Calculated properties

When ScCu2Zn5 (Immm) is calculated with r2SCAN, the permittivity at 633 nm (ε1) is -7.8 and the permittivity at 633 nm (ε2) is 21.